Calculated properties

Formula & Symmetry & Case & Theory & Remark & Result \\
\hline
monoclinic Co2 Ti5 & C2/c & +2% uniaxial deformation along [010] & HSE12s & doubtful: the average over energy may be far from the value at the Fermi level itself, and can even change the other way & density of states within about 0.4 eV of the Fermi level 0.470 states/eV per atom \\
orthorhombic Ga3 Mg1 Ni2 & Cmcm & - & r2SCAN meta-GGA & - & permittivity at 633 nm (ε1) -4.7; permittivity at 633 nm (ε2) 14 \\
Cs3Fe2Br9 & P63/mmc & - & r2SCAN+U+rVV10 & - & electrons per atom (filled shells, Cs 5p) 6.0; band centre from the valence band top (filled shells, Cs 5p) -6.58 eV; electrons per atom (filled shells, Fe 3d) 5.9; band centre from the valence band top (filled shells, Fe 3d) -5.74 eV; electrons per atom (filled shells, Br 4p) 5.6; band centre from the valence band top (filled shells, Br 4p) -1.43 eV \\
olivine LiMgAsO$_4$ & - & at a temperature of 300 K & r2SCAN meta-GGA & - & lattice thermal conductivity 3.4 W/(m K); isotopically pure lattice thermal conductivity 3.4 W/(m K); lattice thermal conductivity in 100 nm grains 2.7 W/(m K); lattice thermal diffusivity 1.2 mm²/s; isochoric heat capacity 2.79 MJ/(m³ K); heat capacity weighted anharmonic linewidth percent of frequency 5.7 \\
monoclinic Li2 O13 Ti6 & C2/m & - & r2SCAN meta-GGA & - & formation energy -3.19 eV/atom \\
rhombohedral Al2 La1 Pd4 Zn1 & R$\bar{3}$m & - & r2SCAN meta-GGA & - & plasma frequency 4.94 eV; rms Fermi velocity 6.17 ×10⁵ m/s; resistivity times mean free path 13.5 ×10⁻¹⁶ Ω m²; lowest plasma frequency 4.02 eV; highest plasma frequency 5.34 eV; resistivity times mean free path along best axis 11.7 ×10⁻¹⁶ Ω m² \\
Sc3GaO6 & R-3 & at 600 K & r2SCAN meta-GGA & - & lattice thermal conductivity within one 100 nm grain (a) 5.0 W/(m K); lattice thermal conductivity within one 100 nm grain (b) 5.0 W/(m K); lattice thermal conductivity within one 100 nm grain (c) 4.4 W/(m K) \\
Fm-3m Ag(111) on I-42d ZnCN2(110) & - & - & r2SCAN+rVV10 & - & shortest distance across 2.31 Å; interface dipole -0.823 eV \\
tetragonal F1 K2 Rb1 Te1 & P4/mmm & - & r2SCAN+rVV10 shifted to the HSE06 gap & - & refractive index at 589 nm (across c) 1.98; refractive index at 589 nm (along c) 2.01 \\
monoclinic ZrO2 & P21/c & Ge on Zr's site next to Ti on Zr's site & HSE06 hybrid DFT & shallow levels aren't counted & lowest stable charge -3 e \\
tetragonal Al1 Mo1 Ti2 & P4/mmm & - & r2SCAN meta-GGA & - & elastic constant (C11) 243 GPa; elastic constant (C12) 109 GPa; elastic constant (C13) 96.8 GPa; elastic constant (C33) 215 GPa; elastic constant (C44) 54.8 GPa; elastic constant (C66) 78.1 GPa \\
Ag3Cu2Se4 & P-1 & - & r2SCAN meta-GGA & - & mean Bader basin volume (Ag) 20.9 Å³; mean Bader basin volume (Cu) 13.2 Å³; mean Bader basin volume (Se) 26.9 Å³ \\
trigonal Hf2 Se4 Te2 V1 & P3m1 & at the lattice parameters of Mo$_2$VSe$_4$Te$_2$ & r2SCAN+D3(BJ) & - & density of states within about 0.2 eV of the Fermi level 0.241 states/eV per atom; spin polarisation near the Fermi level -43.07 %; largest spin moment on one atom 1.155 μB \\
As4S6 & Fd-3m & - & r2SCAN+rVV10 & - & hole mass in the lightest direction 1.19 mₑ; hole mass in the heaviest direction 1.19 mₑ; distance from the holes' edge to the other spin's 0.00 eV; holes' distance to the next band at their edge 0.00 eV \\
tetragonal Br5 Cl1 Cs2 Li4 & I$\bar{4}$2m & - & HISS+SOC & - & bulk modulus 19 GPa \\
tetragonal LiCa$_2$C$_3$H & P4/mbm & - & HSE06 hybrid DFT & - & computed least direct gap 2.35 eV; computed band gap with spin-orbit coupling 1.99 eV \\
cubic Cd2 Fe2 O7 & Fd$\bar{3}$m & - & r2SCAN+U & - & energy above hull 126 meV/atom; density 6.25 g/cm³ \\
AlN(11$\bar{2}$0) covered by K$_3$OI(110) & - & - & r2SCAN+rVV10 & - & work of separation 0.295 J/m²; shortest distance across 2.87 Å; interface dipole -1.06 eV \\
A-type Eu$_2$O$_3$ & - & - & r2SCAN meta-GGA & - & mean phonon frequency (Eu) 137 cm-1; mean phonon frequency (O) 352 cm-1 \\
tetragonal Bi1 Mn1 Na1 & P4/nmm & - & r2SCAN+rVV10 and HSE06 & - & highest polar longitudinal frequency 198 cm-1 \\
K2ZnO2 & Ibam & - & HSE06 hybrid DFT & - & computed band gap 3.71 eV \\
monoclinic F6 Ru1 Tl2 & C2/m & - & r2SCAN meta-GGA & - & mean electron effective mass 31.00 m_e \\
trigonal Gd2 Mo1 O9 Ra3 & P$\bar{3}$m1 & - & r2SCAN meta-GGA & - & volume 16.4 Å³/atom \\
anti-CdI2-type Ti2O & P-3m1 & - & r2SCAN meta-GGA & - & phonon-limited resistivity at 300 K 19.0 μΩ cm \\
orthorhombic Al1 B3 P2 Sb2 & Cmm2 & external pressure of 6 GPa & PET-MAD-S 1.6 (machine-learned potential) & - & volume 16.0 Å³/atom \\
orthorhombic Al1 Br1 Cl4 K2 & Pbcm & - & HSE06 hybrid DFT & - & computed band gap 4.87 eV \\
trigonal Al1 Ir1 La1 O6 & P$\bar{3}$1c & - & r2SCAN meta-GGA & - & net magnetic moment 0.00 μB/atom \\
triclinic C$_{28}$H$_{22}$Cd$_3$O$_{20}$P$_4$ & P$\bar{1}$ & - & HSE06 hybrid DFT & - & computed band gap 4.49 eV \\
β-HgS & F$\bar{4}$3m & - & r2SCAN+rVV10 & - & shear modulus 13 GPa; Young's modulus 36.6 GPa \\
rhombohedral Cl6 Na1 Tl2 Y1 & R$\bar{3}$ & - & r2SCAN+rVV10 & - & electron mass (in the ab plane) 1.1 m_e; electron mass (along c) 0.47 m_e \\
hexagonal Hf6 Pt1 Sn2 & P$\bar{6}$2m & - & r2SCAN meta-GGA & - & field gradient Vzz (Sn) 14.1 ×10²¹ V/m²; field gradient's asymmetry (Sn) 0.00 \\
tetragonal Al1 Co2 Si1 & P4/mmm & - & HSE12s & - & density of states within about 0.2 eV of the Fermi level 0.246 states/eV per atom; spin polarisation near the Fermi level -22.49 %; largest spin moment on one atom 1.174 μB \\